{"formula": "Al4ScSb5", "sg": "I-4", "xc": "B1WC", "unit cell volume [Å³]": 601.9, "number of formula units Z": 2, "volume per atom [Å³]": 30.10}
{"formula": "AuRhMg2", "sg": "Fm-3m", "xc": "r2SCAN", "unit cell volume [Å³]": 253.0, "number of formula units Z": 4}
{"formula": "ordered WReSe0.5Te3.5", "sg": "Pm", "xc": "rev-vdW-DF2", "unit cell volume (12 atoms) [Å³]": 302.9}
{"formula": "NbZr2SrTe2", "sg": "P4/mmm", "xc": "r²SCAN+rVV10", "unit cell volume [Å³]": 145.7, "number of atoms in the cell": 6}
{"formula": "PbGe8Si3", "sg": "P3m1", "xc": "vdW-DF2", "unit cell volume (Z = 1) [Å³]": 319.4, "volume per atom [Å³]": 26.61}
{"formula": "InGaAl2P4", "sg": "Amm2", "xc": "PBEsol", "unit cell volume (16 atoms) [Å³]": 344.4, "volume per atom [Å³]": 21.53}
{"formula": "LaAuSi", "sg": "I-4m2", "xc": "PBEsol", "unit cell volume (Z = 4) [Å³]": 272.5, "volume per atom [Å³]": 22.71}
{"formula": "CdMg", "sg": "Fd-3m", "xc": "r2SCAN", "unit cell volume [Å³]": 338.1, "number of formula units Z": 8}
{"formula": "USrO4", "sg": "R-3m", "xc": "PBEsol", "unit cell volume (hexagonal axes) [Å³]": 242.2, "number of atoms in the cell": 18}
{"formula": "ordered CdSe0.4Te0.6", "sg": "I-4m2", "xc": "r²SCAN+rVV10", "unit cell volume (20 atoms) [Å³]": 643.9}
{"formula": "AgPd3Zr2", "sg": "P4mm", "xc": "HSE06", "unit cell volume (6 atoms) [Å³]": 105.2}
{"formula": "In3AlSe8", "sg": "Cm", "xc": "rVV10", "unit cell volume [Å³]": 629.6, "number of formula units Z": 2}
{"formula": "Ni3Si", "sg": "Pm-3m", "xc": "PBEsol", "unit cell volume [Å³]": 41.48, "number of formula units Z": 1}
{"formula": "WMoS4", "sg": "P-6m2", "xc": "GFN1-xTB (tight binding)", "remark": "doubtful: it relaxed to a cell whose proportions differ from the given one's by over 8%", "unit cell volume [Å³]": 103.8, "number of formula units Z": 1}
{"formula": "InPd2Ce", "sg": "Fm-3m", "xc": "AM05", "unit cell volume (Z = 4) [Å³]": 314.1}
{"formula": "Cd2SSe", "sg": "R-3m", "xc": "CHGNet 0.3.0 (machine-learned potential)", "unit cell volume (hexagonal axes) [Å³]": 269.3, "number of formula units Z": 3}
{"formula": "FeCr4Nb5", "sg": "P4/mmm", "xc": "PBEsol", "unit cell volume [Å³]": 142.4, "number of atoms in the cell": 10, "volume per atom [Å³]": 14.24}
{"formula": "AuCrO2", "sg": "R-3m", "xc": "PBE", "unit cell volume (hexagonal axes, 12 atoms) [Å³]": 148.8, "volume per atom [Å³]": 12.40}
{"formula": "TiS2", "sg": "P42/mnm", "xc": "LDA", "unit cell volume [Å³]": 110.5, "number of formula units Z": 2}
{"formula": "SrCaO4", "sg": "C2", "xc": "r2SCAN", "unit cell volume [Å³]": 161.5, "number of formula units Z": 2, "volume per atom [Å³]": 13.46}
{"formula": "As2SO2", "sg": "P1", "xc": "HSE06+D3", "unit cell volume (Z = 1) [Å³]": 101.7}
{"formula": "SrMnInP", "sg": "P4/nmm", "xc": "PET-OMat-S (machine-learned potential)", "unit cell volume (Z = 2) [Å³]": 186.0}
{"formula": "CdSb2", "sg": "Pna21", "xc": "PBE", "unit cell volume (Z = 4) [Å³]": 445.9}
{"formula": "Zr16AlBi15O56", "sg": "R-3m", "xc": "r2SCAN", "unit cell volume (hexagonal axes) [Å³]": 3759, "number of formula units Z": 3}